Simulation summary

Crystal & Symmetry & Theory & Result \\
\hline
LiSnH$_{3}$ & P4mm & MACE-MPA-0 (machine-learned potential) & volume of the conventional unit cell (5 atoms) 89.25 Å³ \\
Th & Fm-3m & r²SCAN & volume of the conventional unit cell (4 atoms) 128.0 Å³ \\
ordered In$_{1.5}$Ga$_{0.5}$S$_{3}$ & R3 & r²SCAN & volume of the conventional unit cell (hexagonal axes, 30 atoms) 636.7 Å³; volume per atom 21.22 Å³ \\
MoCo$_{8}$ & I4/mmm & GGA-PBEsol & volume of the conventional unit cell (18 atoms) 193.2 Å³; volume per atom 10.74 Å³ \\
Li2MgPb & P63/mmc & PET-OMat-S (machine-learned potential) & volume of the conventional unit cell (Z = 2) 181.5 Å³ \\
Na3MnH6 & R-3 & r2SCAN+rVV10 & volume of the conventional unit cell (hexagonal axes, Z = 3) 314.6 Å³ \\
Ta2O2N & C2 & r²SCAN & volume of the conventional unit cell (80 atoms) 929.6 Å³ \\
delafossite YCuO2 & R-3m & SevenNet-0+D3(BJ) (machine-learned potential) & volume of the conventional unit cell (hexagonal axes) 184.9 Å³; number of formula units Z 3 \\
MnTe & Fm-3m & LDA & volume of the conventional unit cell 164.2 Å³; number of atoms in the cell 8 \\
CoCu & R$\bar{3}$m & GGA-PBE & volume of the conventional unit cell (hexagonal axes) 68.63 Å³; number of atoms in the cell 6 \\
MgCd$_{4}$Se$_{2}$Te$_{3}$ & R3m & GGA-PBEsol & volume of the conventional unit cell (hexagonal axes) 944.7 Å³; number of formula units Z 3 \\
rocksalt lead selenide & Fm$\bar{3}$m & MS2 & volume of the conventional unit cell 229.0 Å³; number of formula units Z 4 \\
Li7BiS2 & I41md & GGA-PBE & volume of the conventional unit cell (Z = 4) 682.4 Å³ \\
Li$_{6}$TcO$_{6}$ & P$\bar{1}$ & r²SCAN & volume of the conventional unit cell 124.2 Å³; number of atoms in the cell 13 \\
fcc tungsten & - & GGA-PBE & volume of the conventional unit cell 65.87 Å³; number of atoms in the cell 4 \\
NaMgHBr$_{2}$ & P2/m & GGA-PBEsol & volume of the conventional unit cell (5 atoms) 103.9 Å³ \\
MgCa$_{2}$TeO$_{6}$ & Fm$\bar{3}$m & GGA-PBEsol & volume of the conventional unit cell (Z = 4) 472.6 Å³ \\
TiVO$_{4}$ & I$\bar{4}$m2 & GGA-PBE & volume of the conventional unit cell 135.3 Å³; number of atoms in the cell 12 \\
FeZnTi2O6 & P1 & PBE+U & volume of the conventional unit cell (10 atoms) 108.3 Å³; volume per atom 10.83 Å³ \\
Bi2YLuO6 & P3m1 & WC & volume of the conventional unit cell (Z = 1) 142.4 Å³; volume per atom 14.24 Å³ \\
RbMg3CdP3 & Pmm2 & PET-MAD-S 1.6+D3(BJ) (machine-learned potential) & volume of the conventional unit cell (Z = 1) 191.2 Å³ \\
BaSrPt2Si2 & P-6m2 & r²SCAN & volume of the conventional unit cell (24 atoms) 586.5 Å³ \\
NaCu$_{2}$VS$_{4}$ & P$\bar{4}$2m & r²SCAN & volume of the conventional unit cell (Z = 1) 196.8 Å³; volume per atom 24.60 Å³ \\
FePtPdNi & P2/m & r²SCAN & volume of the conventional unit cell (4 atoms) 54.09 Å³; volume per atom 13.52 Å³ \\